DFT results

compound; symmetry; method; result
MoOI2; C2/m; r²SCAN+U+rVV10; "average net Bader charge per Mo atom 1.80 e; average net Bader charge per O atom -1.06 e; average net Bader charge per I atom -0.37 e"
La3Y4In4; Immm; r2SCAN; "average net Bader charge per La atom 1.20 e; average net Bader charge per Y atom 1.27 e; average net Bader charge per In atom -2.17 e"
La12Pd5In; Immm; r2SCAN; "average net Bader charge per La atom 0.88 e; average net Bader charge per Pd atom -1.72 e; average net Bader charge per In atom -1.95 e"
Cu2MnAlSe4; I-4; r2SCAN; "average net Bader charge per Cu atom 0.48 e; average net Bader charge per Mn atom 1.12 e; average net Bader charge per Al atom 2.20 e; average net Bader charge per Se atom -1.07 e"
LaPd4CuIn2; R-3m; r2SCAN; "average net Bader charge per La atom 1.58 e; average net Bader charge per Pd atom -0.70 e; average net Bader charge per Cu atom 0.19 e; average net Bader charge per In atom 0.52 e"
IrPd5Al6; Immm; r2SCAN; "average net Bader charge per Ir atom -3.08 e; average net Bader charge per Pd atom -1.70 e; average net Bader charge per Al atom 1.93 e"
Rb4Sr3UO8; R-3m; r2SCAN; "average net Bader charge per Rb atom 0.81 e; average net Bader charge per Sr atom 1.55 e; average net Bader charge per U atom 2.89 e; average net Bader charge per O atom -1.35 e"
Ag2Au6Ge; Cmmm; r2SCAN; "average net Bader charge per Ag atom 0.27 e; average net Bader charge per Au atom -0.16 e; average net Bader charge per Ge atom 0.39 e"
CaPd5; P6/mmm; r2SCAN; "average net Bader charge per Ca atom 1.47 e; average net Bader charge per Pd atom -0.29 e"
Pb3O(OH)2I2; C2/m; r2SCAN; "average net Bader charge per Pb atom 1.29 e; average net Bader charge per O atom -1.23 e; average net Bader charge per H atom 0.56 e; average net Bader charge per I atom -0.64 e"
K2U2PuSe6; C2/m; r²SCAN+rVV10; "average net Bader charge per K atom 0.81 e; average net Bader charge per U atom 1.93 e; average net Bader charge per Pu atom 1.73 e; average net Bader charge per Se atom -1.20 e"
Ba3La3Cu6O14; Fmm2; r2SCAN; "average net Bader charge per Ba atom 1.55 e; average net Bader charge per La atom 2.12 e; average net Bader charge per Cu atom 1.07 e; average net Bader charge per O atom -1.25 e"
Rb2NbSe3; P-1; r²SCAN+rVV10; "average net Bader charge per Rb atom 0.82 e; average net Bader charge per Nb atom 1.50 e; average net Bader charge per Se atom -1.04 e"
ZnTeO4; Pbcn; r2SCAN; "average net Bader charge per Zn atom 1.44 e; average net Bader charge per Te atom 3.43 e; average net Bader charge per O atom -1.22 e"
ordered MnGa0.25Al0.75; Pmmm; r2SCAN; "average net Bader charge per Mn atom -0.26 e; average net Bader charge per Ga atom -0.68 e; average net Bader charge per Al atom 0.57 e"
ScMoF6; Fm-3m; r²SCAN+U; "average net Bader charge per Sc atom 2.28 e; average net Bader charge per Mo atom 2.25 e; average net Bader charge per F atom -0.76 e"
Mg3IrGa3; C2/m; r2SCAN; "average net Bader charge per Mg atom 1.55 e; average net Bader charge per Ir atom -2.21 e; average net Bader charge per Ga atom -0.81 e"
NaLiMnSe2; P3m1; r2SCAN; "average net Bader charge per Na atom 0.86 e; average net Bader charge per Li atom 0.87 e; average net Bader charge per Mn atom 1.08 e; average net Bader charge per Se atom -1.40 e"
Zr6TaIn5; Cmmm; r2SCAN; "average net Bader charge per Zr atom 0.91 e; average net Bader charge per Ta atom -0.74 e; average net Bader charge per In atom -0.95 e"
Hf2GaC; R3m; r2SCAN; "average net Bader charge per Hf atom 1.63 e; average net Bader charge per Ga atom -1.01 e; average net Bader charge per C atom -2.25 e"
Y4AsSe3; I4/mmm; r2SCAN; "average net Bader charge per Y atom 1.73 e; average net Bader charge per As atom -2.05 e; average net Bader charge per Se atom -1.62 e"
Mg2AgGa2; C2/m; r2SCAN; "average net Bader charge per Mg atom 1.55 e; average net Bader charge per Ag atom -0.98 e; average net Bader charge per Ga atom -1.06 e"
Ac2BiScS6; P21/c; r²SCAN+rVV10; "average net Bader charge per Bi atom 1.40 e; average net Bader charge per Sc atom 1.87 e; average net Bader charge per Ac atom 2.12 e; average net Bader charge per S atom -1.25 e"
TaIrZn; Cmcm; r2SCAN; "average net Bader charge per Ta atom 1.57 e; average net Bader charge per Ir atom -1.74 e; average net Bader charge per Zn atom 0.17 e"